Computed values

1. Mn₁₀PbSi (manganese lead silicide) (space group #12): BLYP (remark: doubtful: it includes the strain energy of another functional's geometry) formation energy per atom 0.35 eV/atom
2. Ga2GeO5 (space group Cmcm): MACE-MPA-0 (machine-learned potential) formation energy per atom -1.89 eV/atom
3. Rb₃ZnF₆ (rubidium zinc fluoride) (space group #2): PET-MAD-S 1.6 (machine-learned potential) formation energy per atom -2.63 eV/atom
4. CdAsBr (space group #11): r2SCAN+rVV10 formation energy per atom -0.51 eV/atom
5. Mo2WH3 (space group Cmcm): DFT-PBEsol formation energy per atom -0.06 eV/atom
6. intermetallic Ni₄Rh₄Cu (space group #139): DFT-r2SCAN formation energy per atom 0.03 eV/atom
7. ordered Ta₀.₂₅Nb₀.₇₅W (space group #47): DFT-r2SCAN formation energy per atom -0.05 eV/atom
8. Ba₄As₂BrI (space group #166): DFT-r2SCAN formation energy per atom -1.88 eV/atom
9. intermetallic Nb₃In (space group #223): DFT-r2SCAN formation energy per atom -0.05 eV/atom
10. Ba₂ScO₄ (barium scandium oxide) (space group #139): DFT-r2SCAN formation energy per atom -3.00 eV/atom
11. Li₅Mn₃N₃ (lithium manganese nitride) (space group #189): DFT-r2SCAN formation energy per atom -0.53 eV/atom
12. intermetallic Sc₄MgNi₅ (space group #123): DFT-r2SCAN formation energy per atom -0.40 eV/atom
13. RbPr₂CuS₄ (rubidium praseodymium copper sulfide) (space group #63): r2SCAN+rVV10 formation energy per atom -1.88 eV/atom
14. C₁₄H₁₀N₂O₄S (space group #2): r2SCAN+rVV10 formation energy per atom -0.11 eV/atom
15. ScZrTi₂As₂ (scandium zirconium titanium arsenide) (space group #107): DFT-PBEsol formation energy per atom -1.07 eV/atom
16. Mg₁₄CoAlO₁₆ (magnesium cobalt aluminum oxide) (space group #123): r2SCAN+U formation energy per atom -2.90 eV/atom